According to WC, NaLi<sub>2</sub>Ba<sub>3</sub>SbBi<sub>2</sub> (Amm2) has a unit cell volume (Z = 2) of 602.9 Å³ and a volume per atom of 33.49 Å³.

According to PET-OMat-S (machine-learned potential), marcasite-type CoAs<sub>2</sub> has a conventional cell volume (Z = 2) of 93.79 Å³.

At the PBEsol level, Al<sub>2</sub>Ta<sub>3</sub>Ti<sub>3</sub>C<sub>4</sub> (P3m1) shows a cell volume V (12 atoms) of 152.4 Å³.

At the BEEF-vdW level, Os (P63/mmc) shows a unit-cell volume (2 atoms) of 28.70 Å³ and a volume per atom of 14.35 Å³.

According to PBE, HfSnSe<sub>4</sub> (Cmmm) has a unit cell volume of 330.1 Å³ and a number of atoms in the cell of 12.

According to WC, Mn<sub>6</sub>O (P-31m) has a volume of the conventional unit cell of 69.25 Å³ and a number of atoms in the cell of 7.

At the r2SCAN+rVV10 level, AgLuTe<sub>2</sub> (P-42<sub>1</sub>m) shows a cell volume of 224.5 Å³ and a number of formula units Z of 2.

At the MACE-MPA-0 (machine-learned potential) level, Li2BaTiO4 (I-42m) shows a volume of the conventional unit cell of 220.1 Å³ and a number of atoms in the cell of 16.